{"formula": "GeSe3V", "sg": "P-1, #2", "xc": "r²SCAN+rVV10", "abs(C_Q) for V [MHz]": 7.01, "highest ν_NQR(V) [MHz]": 1.49}
{"formula": "SrLa2B15H2", "sg": "I4/mmm", "xc": "DFT-r2SCAN", "V/N [Å^3/atom]": 10.4}
{"formula": "As4Pd4TiZr2", "sg": "Pm, #6", "case": "positive charge carriers (holes)", "xc": "HSE06 with spin–orbit coupling", "thermoelectric power at 300 K and a carrier density of 1e+18 cm⁻³ [μV K⁻¹]": -2, "thermoelectric power at 300 K and a carrier density of 1e+19 cm⁻³ [μV K⁻¹]": -2, "thermoelectric power at 300 K and a carrier density of 1e+20 cm⁻³ [μV K⁻¹]": -1, "thermoelectric power at 300 K and a carrier density of 1e+21 cm⁻³ [μV K⁻¹]": 19}
{"formula": "PtCu3", "sg": "Pm-3m", "case": "+2% uniaxial strain along [110]", "xc": "DFT-HSE06", "minimum optical phonon frequency ω_min at the Γ point (imaginary modes negative) [cm⁻¹]": 133.1}
{"formula": "S3VY", "sg": "Pnma, #62", "case": "temp. 600 K", "xc": "DFT-r2SCAN", "phonon frequency at which cumulative κ_lat reaches 50% of the total [cm⁻¹]": 55, "phonon frequency at which cumulative κ_lat reaches 90% of the total [cm⁻¹]": 187}
{"formula": "AgAlF6Zn", "sg": "P-31c, #163", "case": "Pm at the Ag position (PmAg), optimal growth conditions for forming the defect", "xc": "r²SCAN with HSE06 band edges", "remark": "further charges may be stable", "formation energy (charge +2, Fermi level at VBM) [eV]": -0.86, "formation energy (charge +1, Fermi level at VBM) [eV]": 3.01}
{"formula": "Fe3Ni2Pt2", "sg": "C2/m, #12", "xc": "DFT-r2SCAN", "elastic constant C46 [GPa]": 10.4}
{"formula": "Sc4C3", "sg": "I-43d", "xc": "DFT-r2SCAN", "remark": "signs depend on the cell's orientation", "piezoelectric matrix element d14 (strain-charge form) [pC/N]": 19.9}
{"formula": "AsBaBiCdSr", "sg": "Cmc2_1, #36", "xc": "r²SCAN+rVV10 shifted to the HSE06 gap", "computed absorption threshold measured from the band-gap energy [eV]": 0.31, "E_onset (direct absorption, α = 10/μm) [eV]": 1.98, "direct absorption coefficient at 589 nm [per μm]": 12, "ideal solar cell efficiency for a 0.5 μm thick absorber with direct absorption only [%]": 15.4}
{"formula": "SrLa2SnO6", "sg": "R3", "xc": "DFT-r2SCAN", "E_f [eV/atom]": -3.01}
{"formula": "CuLa2O6Pd", "sg": "P2_1/c, #14", "xc": "DFT-r2SCAN", "minimum Cu–O interatomic distance [Å]": 1.99, "minimum Pd–O interatomic distance [Å]": 2.03, "minimum La–O interatomic distance [Å]": 2.41}
{"formula": "Ag2FePt5", "sg": "I4/mmm, #139", "xc": "DFT-r2SCAN", "remark": "metallic, and in good metals electrons carry most of the heat", "Pugh ratio (K/G)": 2.93, "longitudinal wave velocity [km/s]": 4.15, "transverse sound velocity [km/s]": 2.01, "mean sound velocity v_m [km/s]": 2.26, "Debye temp. [K]": 270, "lower limit of lattice thermal conductivity [W m-1 K-1]": 0.73}